formula, space group, functional, remark, result
In5GaPAs5, Cm, DFT-PBEsol, -, unit cell volume (24 atoms) 642.2 Å³; volume per atom 26.76 Å³
In2ZnSe3S, Cm, PET-OMat-S (machine-learned potential), -, unit cell volume 384.5 Å³; number of formula units Z 2
Sn2Ge3SSe4, Cm, PET-OMat-S (machine-learned potential), -, unit cell volume 504.2 Å³; number of formula units Z 2; volume per atom 25.21 Å³
AcSeCl, F-43m, DFT-PBEsol, -, unit cell volume (12 atoms) 362.7 Å³
zavaritskite (BiOF), P4/nmm, DFT-PBEsol, -, unit cell volume 85.97 Å³; number of atoms in the cell 6
CuRuLa2, Fm-3m, DFT-PBEsol, -, unit cell volume (16 atoms) 353.1 Å³; volume per atom 22.07 Å³
Mo3Ti5C2N2, C2, PET-MAD-S 1.6 (machine-learned potential), -, unit cell volume (Z = 2) 301.2 Å³
Cd4As5P3, P2, DFT-r2SCAN, -, unit cell volume 291.2 Å³; number of formula units Z 1; volume per atom 24.27 Å³
MoCo5RhGa, Pmmm, DFT-r2SCAN, doubtful, unit cell volume 95.19 Å³; number of atoms in the cell 8
Y2GeCl2, R-3m, DFT (LDA), -, "unit cell volume (hexagonal axes, Z = 3) 364.2 Å³; volume per atom 24.28 Å³"
CrSnO4, Cmmm, DFT-PBEsol, -, unit cell volume 129.8 Å³; number of formula units Z 2
tetragonal SnO, -, DFT (LDA), -, unit cell volume (4 atoms) 66.71 Å³